Crystal, Space group, System, Functional, Remark, Result
As3Be4Cs, P4/mmm, -, DFT-PBEsol, -, lowest zone-center optical phonon frequency (negative if imaginary) 59.77 cm^-1; linear CTE α_avg (300 K) 16.10 10⁻⁶/K; linear thermal expansion coefficient perpendicular to the c axis at 300 K 13.52 10⁻⁶/K; αc at 300 K 21.27 10⁻⁶/K; mean Gruneisen parameter ⟨γ⟩ (300 K) 1.218; constant-pressure heat capacity at 300 K 172.72 J/(mol K)
CoIrMnW, Pmmm, -, DFT-r2SCAN, -, E_above_hull 151 meV/atom; E_coh 5.86 eV atom⁻¹; D(EF) 0.45 per eV per atom; unenhanced Sommerfeld coefficient γ 4.28 mJ/(mol K²); calculated density 15.48 g/cm3; formation energy with SOC -0.097 eV atom⁻¹
ReO3F, P2/c, -, r2SCAN+rVV10, -, S_vib at 50 K 14.0 J/(mol K); S_vib at 100 K 34.0 J/(mol K); S_vib at 200 K 73.5 J/(mol K); S_vib at 298 K 106.0 J/(mol K); S_vib at 600 K 177.5 J/(mol K); S_vib at 1000 K 237.0 J/(mol K)
V5Si3N, P63/mcm, -, r2SCAN+DMFT at 600 K with a fixed double counting, -, "smaller of the magnetic-ion shares of the valence and conduction band edge states in DMFT, taken as 0 when no gap exists or a wide band sets it 0.00 %; electronic heat capacity coefficient by DMFT 18.09 mJ/(mol K²)"
ScTaP2, R3m, -, DFT-r2SCAN, -, E_above_hull 84 meV/atom; E_coh 5.97 eV atom⁻¹; D(EF) 0.03 per eV per atom; unenhanced Sommerfeld coefficient γ 0.28 mJ/(mol K²); calculated density 6.98 g/cm3; formation energy with SOC -1.271 eV atom⁻¹
Be15O16Zn, P-4m2, at: X, "r2SCAN, harmonic", -, "upper-to-lower edge frequency ratio of the lowest phonon band gap (r2SCAN, 1 if no gap) 1; zero-point energy EZP from r2SCAN phonons 113.3 meV/atom; vibrational entropy S_vib at 298 K (r2SCAN) 243 J/(mol K); lowest phonon frequency at the X point (r2SCAN, imaginary frequencies shown as negative) 93 cm^-1"
NiTa, P4/mmm, in the TaPt lattice, PBEsol+DMFT, -, Sommerfeld coefficient γ 6.000 mJ/(mol K²)
CTi2, Fd-3m, -, DFT-r2SCAN, -, constant-volume heat capacity at 50 K 3.9 J/(mol K); constant-volume heat capacity at 100 K 19.5 J/(mol K); constant-volume heat capacity at 200 K 43.5 J/(mol K); constant-volume heat capacity at 298 K 56.1 J/(mol K); constant-volume heat capacity at 600 K 69.0 J/(mol K); constant-volume heat capacity at 1000 K 72.6 J/(mol K)
Nb14FeIr, P4/mmm, -, DFT-r2SCAN, -, E_above_hull 29 meV/atom; E_coh 6.47 eV atom⁻¹; D(EF) 0.82 per eV per atom; unenhanced Sommerfeld coefficient γ 30.7 mJ/(mol K²); calculated density 9.32 g/cm3; formation energy with SOC -0.103 eV atom⁻¹
Al3Hf5Zr, P6_3/mcm, -, DFT-r2SCAN, -, E_above_hull 44 meV/atom; E_coh 5.68 eV atom⁻¹; D(EF) 0.79 per eV per atom; unenhanced Sommerfeld coefficient γ 16.65 mJ/(mol K²); calculated density 9.89 g/cm3; formation energy with SOC -0.321 eV atom⁻¹
La2MnInS5, Cmc21, -, DFT-r2SCAN, -, E_above_hull 101 meV/atom; E_coh 4.84 eV atom⁻¹; D(EF) 0.29 per eV per atom; unenhanced Sommerfeld coefficient γ 6.12 mJ/(mol K²); calculated density 4.90 g/cm3
AgGeInS4, I-4, -, r2SCAN+rVV10, -, constant-volume heat capacity at 50 K 55.3 J/(mol K); constant-volume heat capacity at 100 K 96.6 J/(mol K); constant-volume heat capacity at 200 K 141.4 J/(mol K); constant-volume heat capacity at 298 K 157.5 J/(mol K); constant-volume heat capacity at 600 K 170.1 J/(mol K); constant-volume heat capacity at 1000 K 172.9 J/(mol K)
BiPSc4Se2, P2/m, -, DFT-r2SCAN, -, E_above_hull 83 meV/atom; E_coh 4.88 eV atom⁻¹; D(EF) 0.47 per eV per atom; unenhanced Sommerfeld coefficient γ 8.88 mJ/(mol K²); calculated density 5.53 g/cm3; formation energy with SOC -1.516 eV atom⁻¹
SrAu, Cmcm, -, DFT-r2SCAN, -, E_above_hull 0.0 meV/atom; E_coh 3.43 eV atom⁻¹; D(EF) 0.62 per eV per atom; unenhanced Sommerfeld coefficient γ 2.94 mJ/(mol K²); calculated density 8.02 g/cm3; formation energy with SOC -0.815 eV atom⁻¹
a-SiO0.898N0.735, -, -, r2SCAN+rVV10, a learned potential made the glass, vibrational entropy S_vib at 300 K 1.38 k_B per atom; zero-point vibrational energy 108 meV/atom
C15 Co2Ta, Fd-3m, -, PBEsol+DMFT, -, Sommerfeld coefficient γ 19.440 mJ/(mol K²)
IrRh2Pt, P4/mmm, "(110) surface, 3.8 Å film", PBEsol+DMFT, -, Sommerfeld coefficient γ 25.940 mJ/(mol K²)
AcAsO2Ti, Cmcm, -, DFT-r2SCAN, -, constant-volume heat capacity at 50 K 26.5 J/(mol K); constant-volume heat capacity at 100 K 60.5 J/(mol K); constant-volume heat capacity at 200 K 95.0 J/(mol K); constant-volume heat capacity at 298 K 108.5 J/(mol K); constant-volume heat capacity at 600 K 120.0 J/(mol K); constant-volume heat capacity at 1000 K 123.0 J/(mol K)
GaPtV, F-43m, -, DFT-r2SCAN, -, lowest zone-center optical phonon frequency (negative if imaginary) 204.9 cm^-1; linear CTE α_avg (300 K) 6.869 10⁻⁶/K; mean Gruneisen parameter ⟨γ⟩ (300 K) 1.575; constant-pressure heat capacity at 300 K 70.05 J/(mol K); entropy at 298.15 K 91.44 J/(mol K)
Cu3Au-type Mn3Sb, -, -, DFT-r2SCAN, -, S_vib at 50 K 13.6 J/(mol K); S_vib at 100 K 49.2 J/(mol K); S_vib at 200 K 105.6 J/(mol K); S_vib at 298 K 142.8 J/(mol K); S_vib at 600 K 210.8 J/(mol K); S_vib at 1000 K 261.6 J/(mol K)
ordered Ba0.5Sr0.5NbO3, Fm-3m, at a pressure of 10 GPa, PBEsol+DMFT, -, Sommerfeld coefficient γ 3.745 mJ/(mol K²)
Co2SiGe3, Pn-3m, -, DFT-r2SCAN, -, linear CTE α_avg (300 K) 12.62 10⁻⁶/K; mean Gruneisen parameter ⟨γ⟩ (300 K) 1.956; constant-pressure heat capacity at 300 K 142.62 J/(mol K); entropy at 298.15 K 174.42 J/(mol K)
Mg2PRh2, P4/mbm, -, PBEsol+DMFT, -, Sommerfeld coefficient γ 5.430 mJ/(mol K²)
CuRh, P4/nmm, -, DFT-r2SCAN, -, E_above_hull 35 meV/atom; E_coh 4.63 eV atom⁻¹; D(EF) 0.88 per eV per atom; unenhanced Sommerfeld coefficient γ 4.14 mJ/(mol K²); calculated density 10.87 g/cm3